Simulation summary

formula & symmetry & system & functional & result \\
\hline
Na2CaSnSTe3 & Cm & +3% biaxial strain in the (100) plane, other dimensions held & DFT-r2SCAN & lowest optical phonon at the zone centre (negative if imaginary) 37.41 cm⁻¹; mean electronic relative permittivity 4.399; long-wavelength refractive index (mean over directions) 2.097 \\
SrLa$_2$Se$_2$F$_4$ & #139 & constrained to the SrLa$_2$S$_2$F$_4$ lattice & DFT-PBEsol & lowest optical phonon at the zone centre (negative if imaginary) 69.39 cm⁻¹ \\
CaAl$_2$S$_4$ & #166 & shear strain of +4.5% between the [1-100] and [0001] directions & r2SCAN+D3(BJ) & lowest optical phonon at the zone centre (negative if imaginary) 54.56 cm⁻¹ \\
K2SCl4 & I4/mmm & - & DFT-HSE06 & lowest optical phonon at the zone centre (negative if imaginary) 55.27 cm⁻¹ \\
Ge$_6$SiC & #156 & +1.5% biaxial strain parallel to (0001) & DFT-r2SCAN & lowest optical phonon at the zone centre (negative if imaginary) 56.54 cm⁻¹ \\
Mo2Cr3Fe & R-3m & -3% uniaxial strain along [11-20] & PET-OMat-S (machine-learned potential) & lowest optical phonon at the zone centre (negative if imaginary) 124.8 cm⁻¹ \\
Hg$_3$ZnTe$_4$ & #38 & - & DFT-r2SCAN & lowest optical phonon at the zone centre (negative if imaginary) 13.84 cm⁻¹ \\
chalcopyrite CdGeAs$_2$ & - & uniaxial [110] strain of -3% & DFT-r2SCAN & lowest optical phonon at the zone centre (negative if imaginary) 45.32 cm⁻¹ \\